Computed values

CoH (Fm-3m) by r2SCAN → magnetic moment 0.00 μB per formula unit
triclinic KSiNH4F14 (#1) by r2SCAN → magnetic moment 0.00 μB per formula unit
monoclinic In2HgCu2S5 (#8) by r²SCAN+rVV10 → magnetic moment 0.00 μB per formula unit
triclinic CuSiF6 (#2) by HSE06 → magnetic moment 1.00 μB per formula unit
trigonal VTaCs2Br6 (#164) by r²SCAN+U → magnetic moment 0.00 μB per formula unit
hexagonal InCuGd (#189) by r2SCAN → magnetic moment 7.7 μB per formula unit
Cs3Mn2NiF9 (R-3m) by PBE+U (remark: another spin order may be lower) → magnetic moment 2.00 μB per formula unit
tetragonal Co4Ti3Zr (#123) by r2SCAN → magnetic moment 3.70 μB per formula unit
tetragonal SnCrF4 (#140) by r²SCAN+U (remark: the magnetic order is undecided) → magnetic moment 4.00 μB per formula unit
orthorhombic In2W3Ti5 (#47) by r2SCAN → magnetic moment 0.12 μB per formula unit
trigonal NbO4SeF (#144) by r²SCAN+rVV10 → magnetic moment 0.00 μB per formula unit
hexagonal Ni4PdSr (#187) by PBEsol (remark: another spin order may be lower) → magnetic moment 2.09 μB per formula unit
SrLaFe2O6 (P21/m) by r²SCAN+U → magnetic moment 0.00 μB per formula unit
monoclinic Tl4Rb3Cl8 (#12) by r²SCAN+rVV10 → magnetic moment 0.00 μB per formula unit
tetragonal InRhY2 (#123) by r2SCAN → magnetic moment 0.00 μB per formula unit
Ba2LaIrO6 (R-3) by r2SCAN → magnetic moment 2.0 μB per formula unit
TaMo2B4 (Immm) by r2SCAN → magnetic moment 0.00 μB per formula unit
trigonal Sn2VS6 (#164) by LDA (remark: another spin order may be lower) → magnetic moment 1.01 μB per formula unit
Mn2FeSn (F-43m) by LDA (remark: doubtful; another spin order may be lower) → magnetic moment 2.06 μB per formula unit
orthorhombic SnCaNa5Sb (#25) by r²SCAN+rVV10 → magnetic moment 0.00 μB per formula unit
monoclinic Zn2IrSb (#8) by r²SCAN+rVV10 → magnetic moment 0.00 μB per formula unit
cubic HfTl2Br6 (#225) by PBE → magnetic moment 0.00 μB per formula unit
tetragonal AlPt6Ni (#123) by r2SCAN → magnetic moment 1.93 μB per formula unit
monoclinic MnCr3O8 (#8) by PBEsol (remark: another spin order may be lower) → magnetic moment 9.0 μB per formula unit